compound, space group, system, functional, Sommerfeld constant [mJ/(mol K²)]
V5Ni, "P2/m, No. 10", -, PBEsol+DMFT, 24.852
Ag6Pd2Sn3Sb, Pmm2, -, PBEsol+DMFT, 12.05
PtNiCuAl, "Pmmm, No. 47", -, PBEsol+DMFT, 2.872
ZrV2N, "P4/nmm, No. 129", same cell size and shape as ZrTa2N, PBEsol+DMFT, 17.956